Computed values

formula	symmetry	method	F_vib(50 K) [meV/atom]	F_vib(100 K) [meV/atom]	F_vib(200 K) [meV/atom]	F_vib(298 K) [meV/atom]	F_vib(600 K) [meV/atom]	F_vib(1000 K) [meV/atom]
Ba2Pd(PO4)2	C2/m	r2SCAN	80	78	67	49	-40	-210
AlB2 (aluminum diboride)	P6/mmm	r2SCAN	95	94	90	80	21	-110
Sr2ScGaO5	Ima2	r2SCAN	57	55	44	25	-72	-257
D03 FeCo3	-	r2SCAN	39	38	25	2	-109	-316
AgZnAsS3	Cc	r2SCAN	33	28	8	-23	-160	-401
TlDySe2	R-3m	r2SCAN+rVV10	17	9	-22	-65	-240	-533
TiP2S6	Fdd2	r2SCAN	51	48	34	11	-99	-301
SrGa2B2O7	Cmcm	r2SCAN	93	91	83	68	-9	-162
Ca4SbNTe	Cmcm	r2SCAN+rVV10	34	30	12	-17	-149	-382
CuAuGa2O4	P-6m2	r2SCAN	62	60	49	31	-63	-242
Ag3InGa2Se6	I-4	r2SCAN+rVV10	23	16	-11	-49	-211	-484
Ba3Rh(CN)3	P63/m	r2SCAN	72	68	52	27	-86	-288
Sr2Ti4O9F2	C2/m	r2SCAN	64	63	53	36	-54	-228
Zn(AsF6)F	Imma	r2SCAN	60	57	44	22	-80	-271
Ag3TaSe2S2	Cmm2	r2SCAN+rVV10	28	21	-4	-41	-194	-457
Ba2GaSbS5	Pnma	r2SCAN+rVV10	31	27	6	-26	-164	-408
TlPrMo2O8	P4/nnc	r2SCAN	63	60	45	22	-84	-280
Ba2MgSe3	Pnma	r2SCAN+rVV10	23	17	-8	-44	-200	-466
LiB2N2H11	P21/c	r2SCAN+rVV10	228	227	223	215	172	81
phenakite-type FLiBe	-	r2SCAN	74	73	65	50	-31	-192
K2MgH4	I4/mmm	r2SCAN	99	97	89	74	0.0	-148
Sb2O(SO4)2	P41212	r2SCAN	85	82	70	51	-38	-209
GdPS4 (gadolinium thiophosphate)	I41/acd	r2SCAN	46	42	27	1	-115	-328
Cs2GeF6 (cesium hexafluorogermanate)	Fm-3m	r2SCAN	46	41	21	-8	-135	-361